Calculated properties

Compound	Symmetry	Case	Method	Remark	Result
ScAgTe2	P-3m1	hole-type charge carriers	r²SCAN + spin-orbit coupling	The undoped crystal's own electrons and holes change the coefficient by 10 μV/K or more up to 10¹⁸ per cm³ at 300 K, up to 10¹⁹ at 600 K and up to 10²⁰ at 900 K, and the second set's often at heavier doping and lower temperature too. Those values hang on the gap, and on giving electrons and holes the same relaxation time. r2SCAN usually makes a gap too narrow. HSE06 gives these bands a gap of 0.52 eV	Seebeck coefficient at 900 K and a carrier concentration of 1e+18 cm⁻³ 33 uV/K; Seebeck coefficient at 900 K and a carrier concentration of 1e+19 cm⁻³ 68 uV/K; Seebeck coefficient at 900 K and a carrier concentration of 1e+20 cm⁻³ 142 uV/K
Al2MgSiN4	I-42m	free carriers (electrons)	r²SCAN + spin-orbit coupling	-	Seebeck coefficient at 900 K and a carrier concentration of 1e+18 cm⁻³ -521 uV/K; Seebeck coefficient at 900 K and a carrier concentration of 1e+19 cm⁻³ -325 uV/K; Seebeck coefficient at 900 K and a carrier concentration of 1e+20 cm⁻³ -148 uV/K
SnHgCu2S4	Pmn21	free carriers (electrons)	HSE06 + spin-orbit coupling	-	Seebeck coefficient at 900 K and a carrier concentration of 1e+18 cm⁻³ -353 uV/K; Seebeck coefficient at 900 K and a carrier concentration of 1e+19 cm⁻³ -194 uV/K; Seebeck coefficient at 900 K and a carrier concentration of 1e+20 cm⁻³ -73 uV/K
Mo2GaLiO8	P-1	hole-type charge carriers	r²SCAN + spin-orbit coupling	The holes are so heavy that they may hop rather than move in bands, which the calculation assumes	Seebeck coefficient at 900 K and a carrier concentration of 1e+18 cm⁻³ 886 uV/K; Seebeck coefficient at 900 K and a carrier concentration of 1e+19 cm⁻³ 688 uV/K; Seebeck coefficient at 900 K and a carrier concentration of 1e+20 cm⁻³ 490 uV/K; Seebeck coefficient at 900 K and a carrier concentration of 1e+21 cm⁻³ 293 uV/K
TaCu2AgSe4	P-42m	hole-type charge carriers	r²SCAN + spin-orbit coupling	-	Seebeck coefficient at 900 K and a carrier concentration of 1e+18 cm⁻³ 709 uV/K; Seebeck coefficient at 900 K and a carrier concentration of 1e+19 cm⁻³ 512 uV/K; Seebeck coefficient at 900 K and a carrier concentration of 1e+20 cm⁻³ 317 uV/K; Seebeck coefficient at 900 K and a carrier concentration of 1e+21 cm⁻³ 148 uV/K
Cs2PtC2	P-3m1	electrons	HSE06 + spin-orbit coupling	-	Seebeck coefficient at 900 K and a carrier concentration of 1e+18 cm⁻³ -651 uV/K; Seebeck coefficient at 900 K and a carrier concentration of 1e+19 cm⁻³ -455 uV/K; Seebeck coefficient at 900 K and a carrier concentration of 1e+20 cm⁻³ -272 uV/K; Seebeck coefficient at 900 K and a carrier concentration of 1e+21 cm⁻³ -121 uV/K
orthorhombic antiperovskite Ca3GeO	Pnma	hole-type charge carriers	HSE06 + spin-orbit coupling	-	Seebeck coefficient at 900 K and a carrier concentration of 1e+18 cm⁻³ 332 uV/K; Seebeck coefficient at 900 K and a carrier concentration of 1e+19 cm⁻³ 356 uV/K; Seebeck coefficient at 900 K and a carrier concentration of 1e+20 cm⁻³ 189 uV/K; Seebeck coefficient at 900 K and a carrier concentration of 1e+21 cm⁻³ 76 uV/K
BeCd3Te4	P-43m	free carriers (electrons)	HSE06 + spin-orbit coupling	-	Seebeck coefficient at 900 K and a carrier concentration of 1e+18 cm⁻³ -385 uV/K; Seebeck coefficient at 900 K and a carrier concentration of 1e+19 cm⁻³ -200 uV/K; Seebeck coefficient at 900 K and a carrier concentration of 1e+20 cm⁻³ -91 uV/K